Simulation summary

NbMoGe₂Sb₂ in Pmma, orthorhombic was studied in r²SCAN, where its unit cell volume (Z = 2) equals 224.3 Å³.
Cd₃SSeTe in P3m1, trigonal was studied in PET-OMat-S (machine-learned potential), where its volume of the conventional unit cell equals 367.3 Å³ and its number of formula units Z equals 2.
Within HSE, LaNi2B2C in I4/mmm is found to have a cell volume (12 atoms) of 138.1 Å³.
magnesium orthosilicate in Fd3̄m, cubic was studied in PET-OMAD-S (machine-learned potential), where its unit cell volume (56 atoms) equals 528.8 Å³.
Within GGA-PBEsol, Mo₅WH₆ in P6̄2m, hexagonal is found to have a cell volume V (12 atoms) of 103.2 Å³.
Within r2SCAN+D3(BJ), CaBiBS₄ in C2/m, monoclinic is found to have a cell volume V (Z = 4) of 643.2 Å³ and a volume per atom of 22.97 Å³.
Sr₂CuPAs in Cmc2₁, orthorhombic was studied in GGA-PBEsol, where its unit-cell volume (Z = 4) equals 510.5 Å³ and its volume per atom equals 25.53 Å³.
Within r²SCAN, rutile zinc fluoride is found to have a cell volume V of 69.18 Å³ and a number of formula units Z of 2.
Within PET-MAD-S 1.6 (machine-learned potential), Cu₃AgGe₄P₄S₄ in R3m, rhombohedral is found to have a unit cell volume (hexagonal axes) of 938.3 Å³, a number of atoms in the cell of 48 and a volume per atom of 19.55 Å³.
Within TM, ScPt2In in Fm-3m is found to have a unit cell volume of 277.6 Å³ and a number of formula units Z of 4.
Sc3Ru2Zn4 in C2/m was studied in SG4, where its unit cell volume (Z = 2) equals 293.8 Å³ and its volume per atom equals 16.32 Å³.
Lu in P63/mmc was studied in GGA-PBE, where its volume of the unit cell equals 58.18 Å³ and its number of atoms in the cell equals 2.
Within PET-OMAD-S (machine-learned potential), Nb₃Ru in Pm3̄n, cubic is found to have a unit cell volume (8 atoms) of 133.4 Å³.
zinc germanium nitride in R3̄m, rhombohedral was studied in GGA-PBE, where its conventional cell volume (hexagonal axes) equals 118.4 Å³, its number of formula units Z equals 3 and its volume per atom equals 9.865 Å³.
SrScAgS₃ in Cmcm, orthorhombic was studied in HSE, where its cell volume equals 515.4 Å³ and its number of atoms in the cell equals 24.
ordered Sn₀.₅Ge₀.₅Te in Cm, monoclinic was studied in MACE-MPA-0 (machine-learned potential), where its unit-cell volume (8 atoms) equals 247.0 Å³.
BaCaGe2O6 in Fm-3m was studied in SCAN, where its unit-cell volume equals 452.4 Å³, its number of formula units Z equals 4 and its volume per atom equals 11.31 Å³.
HfTi3Ge2Si6 in P2 was studied in GGA-PBE, where its unit cell volume equals 182.9 Å³ and its number of formula units Z equals 1.
Sc₃Mg₂Tc in P3̄m1, trigonal was studied in r2SCAN+rVV10, where its volume of the unit cell (Z = 1) equals 120.9 Å³.
Ge₂BiSbTe₅ in Cm, monoclinic was studied in r²SCAN, where its cell volume (Z = 2) equals 589.7 Å³.
Within GGA-PBEsol, B2 HfIr in Pm3̄m, cubic is found to have a unit cell volume (2 atoms) of 34.15 Å³ and a volume per atom of 17.08 Å³.
Within MACE-MPA-0 (machine-learned potential), Lu₃ScGe₄ in Cm, monoclinic is found to have a cell volume (Z = 2) of 337.0 Å³.
Ba₂PuSbO₆ in C2/m, monoclinic was studied in r2SCAN+U, where its unit cell volume equals 315.6 Å³ and its number of atoms in the cell equals 20.
scheelite-type silver pertechnetate was studied in r²SCAN, where its conventional cell volume equals 324.5 Å³ and its number of formula units Z equals 4.